Simulation summary

Compound, Space group, Method, Energy above hull [meV/atom], Cohesive energy [eV/atom], States at Fermi level [per eV per atom], Unenhanced Sommerfeld coefficient [mJ/(mol K²)], Density [g/cm³], Formation energy with spin-orbit coupling [eV/atom]
BaCaSb4, Pm, r²SCAN+rVV10, 20, 3.41, 0.05, 0.78, 5.72, -0.808